Q: What does r²SCAN give for MoEu2KO6 [C2/m, No. 12]?
A: The Mo–O nearest-neighbor distance is 1.78 Å, the Eu–O nearest-neighbor distance is 2.28 Å and the K–O nearest-neighbor distance is 2.60 Å.

Q: What does r2SCAN+rVV10 give for TmHoGeBr2 [P3m1, No. 156]?
A: The Tm–Ge nearest-neighbor distance is 2.81 Å, the Ho–Ge nearest-neighbor distance is 2.82 Å, the Tm–Br nearest-neighbor distance is 2.91 Å and the Ho–Br nearest-neighbor distance is 2.93 Å.

Q: What does r2SCAN+rVV10 give for AgGe2TeSe2 [Cmc21]?
A: The Ge–Se nearest-neighbor distance is 2.47 Å, the Ag–Se nearest-neighbor distance is 2.64 Å and the Ge–Te nearest-neighbor distance is 2.72 Å.

Task: estimate the r²SCAN result for SrNbO3 [I4/mcm].
Answer: Nb–O nearest-neighbor distance 2.02 Å and Sr–O nearest-neighbor distance 2.69 Å

Task: estimate the r²SCAN result for Sr11Ba [P4/mmm, No. 123].
Answer: Sr–Sr nearest-neighbor distance 4.32 Å and Ba–Sr nearest-neighbor distance 4.35 Å

Q: What does r²SCAN give for Zn2CuBa4Si20 [Ama2, No. 40]?
A: The Cu–Si nearest-neighbor distance is 2.36 Å, the Si–Si nearest-neighbor distance is 2.37 Å, the Zn–Si nearest-neighbor distance is 2.45 Å and the Ba–Si nearest-neighbor distance is 3.30 Å.

Task: estimate the r²SCAN result for ZnPd [C2/m, No. 12].
Answer: Pd–Zn nearest-neighbor distance 2.61 Å

Q: What does r2SCAN+U+rVV10 give for C22H34CoN2O20Zn [P-1, No. 2]?
A: The H–O nearest-neighbor distance is 0.97 Å, the N–H nearest-neighbor distance is 1.04 Å, the H–C nearest-neighbor distance is 1.08 Å, the C–O nearest-neighbor distance is 1.26 Å, the C–C nearest-neighbor distance is 1.39 Å and the Co–O nearest-neighbor distance is 2.04 Å.

Task: estimate the r²SCAN result for RbPb2Nb3O10 [P4/mmm].
Answer: Nb–O nearest-neighbor distance 1.76 Å, Pb–O nearest-neighbor distance 2.65 Å and Rb–O nearest-neighbor distance 3.16 Å

Task: estimate the r2SCAN+rVV10 result for C13H21BrN2O [P-1, No. 2].
Answer: H–O nearest-neighbor distance 0.97 Å, C–H nearest-neighbor distance 1.08 Å, C–N nearest-neighbor distance 1.33 Å and H–Br nearest-neighbor distance 2.38 Å

Q: What does r2SCAN+rVV10 give for C13H16AgClN2 [P-1, No. 2]?
A: The C–H nearest-neighbor distance is 1.07 Å, the C–C nearest-neighbor distance is 1.35 Å, the C–N nearest-neighbor distance is 1.35 Å, the Ag–C nearest-neighbor distance is 2.07 Å and the Ag–Cl nearest-neighbor distance is 2.41 Å.

Task: estimate the r²SCAN result for Mg3Sc5 [Cmmm, No. 65].
Answer: Sc–Mg nearest-neighbor distance 3.12 Å and Sc–Sc nearest-neighbor distance 3.15 Å

Q: What does r2SCAN+rVV10 give for C14H19NO5 [P-1]?
A: The H–O nearest-neighbor distance is 0.97 Å, the C–H nearest-neighbor distance is 1.09 Å, the C–O nearest-neighbor distance is 1.20 Å, the C–C nearest-neighbor distance is 1.21 Å and the C–N nearest-neighbor distance is 1.39 Å.

Task: estimate the r²SCAN result for CrW2TeO12 [P1].
Answer: Cr–O nearest-neighbor distance 1.62 Å, W–O nearest-neighbor distance 1.73 Å and Te–O nearest-neighbor distance 1.90 Å

Q: What does r2SCAN+rVV10 give for Al3AgAs2Te2 [P-4m2, No. 115]?
A: The Al–As nearest-neighbor distance is 2.48 Å, the Al–Te nearest-neighbor distance is 2.61 Å and the Ag–Te nearest-neighbor distance is 2.76 Å.

Task: estimate the r²SCAN result for BaTe3O7 [P2_1/c, No. 14].
Answer: Te–O nearest-neighbor distance 1.84 Å and Ba–O nearest-neighbor distance 2.78 Å

Q: What does r²SCAN give for CuMgPu2O8 [Cmmm]?
A: The Pu–O nearest-neighbor distance is 1.89 Å, the Cu–O nearest-neighbor distance is 1.91 Å and the Mg–O nearest-neighbor distance is 1.97 Å.

Q: What does r²SCAN give for PbZr2C MAX phase?
A: The Zr–C nearest-neighbor distance is 2.32 Å and the Zr–Pb nearest-neighbor distance is 3.18 Å.

Q: What does r²SCAN give for K3Li2PdF9 [P-3m1]?
A: The Li–F nearest-neighbor distance is 1.82 Å, the Pd–F nearest-neighbor distance is 1.92 Å and the K–F nearest-neighbor distance is 2.70 Å.

Q: What does r2SCAN+U give for Ba2CuMgFe2F14 [C2/c]?
A: The Cu–F nearest-neighbor distance is 1.91 Å, the Fe–F nearest-neighbor distance is 1.91 Å, the Mg–F nearest-neighbor distance is 2.06 Å and the Ba–F nearest-neighbor distance is 2.65 Å.

Task: estimate the r²SCAN result for Sc6FeSb2 [P-62m].
Answer: Sc–Fe nearest-neighbor distance 2.68 Å and Sc–Sb nearest-neighbor distance 2.99 Å

Q: What does r²SCAN give for Mn6SiB2 [Immm]?
A: The B–B nearest-neighbor distance is 1.80 Å, the Mn–B nearest-neighbor distance is 2.07 Å and the Mn–Si nearest-neighbor distance is 2.38 Å.

Q: What does r2SCAN+rVV10 give for Ca8AuAs5 [I-4]?
A: The Ca–As nearest-neighbor distance is 2.90 Å and the Ca–Au nearest-neighbor distance is 3.08 Å.

Task: estimate the r2SCAN+rVV10 result for Sc(NO3)3 [P21/c].
Answer: N–O nearest-neighbor distance 1.20 Å and Sc–O nearest-neighbor distance 2.20 Å

Task: estimate the r2SCAN+rVV10 result for CsLaS2 [R-3m].
Answer: La–S nearest-neighbor distance 2.92 Å and Cs–S nearest-neighbor distance 3.52 Å

Q: What does r2SCAN+rVV10 give for Fe2K3Se4 [Pnma, No. 62]?
A: The Fe–Se nearest-neighbor distance is 2.41 Å and the K–Se nearest-neighbor distance is 3.19 Å.

Task: estimate the r2SCAN+rVV10 result for Er2TbCs3Se6 [C2/m, No. 12].
Answer: Er–Se nearest-neighbor distance 2.86 Å, Tb–Se nearest-neighbor distance 2.89 Å and Cs–Se nearest-neighbor distance 3.54 Å

Task: estimate the r2SCAN+rVV10 result for K8Sb2Te [Immm].
Answer: K–Te nearest-neighbor distance 3.49 Å, K–K nearest-neighbor distance 3.50 Å and K–Sb nearest-neighbor distance 3.55 Å

Task: estimate the r²SCAN result for Sc4Ca [I4/mmm, No. 139].
Answer: Sc–Sc nearest-neighbor distance 3.18 Å and Ca–Ca nearest-neighbor distance 3.46 Å

Q: What does r²SCAN give for Sc4CoRu3 [I4/mmm]?
A: The Sc–Ru nearest-neighbor distance is 2.74 Å and the Sc–Co nearest-neighbor distance is 2.77 Å.

Task: estimate the r²SCAN result for Er2Na2B2TeO10 [P2_1/c, No. 14].
Answer: B–O nearest-neighbor distance 1.35 Å, Te–O nearest-neighbor distance 1.90 Å, Er–O nearest-neighbor distance 2.17 Å and Na–O nearest-neighbor distance 2.32 Å

Task: estimate the r²SCAN result for ZnPtRuHf [F-43m, No. 216].
Answer: Hf–Pt nearest-neighbor distance 2.72 Å, Hf–Ru nearest-neighbor distance 2.72 Å and Ru–Zn nearest-neighbor distance 2.72 Å